Simulation summary

r2SCAN run on Y3GaS6 (Cmc21) finished: energy of formation = -2.0 eV/atom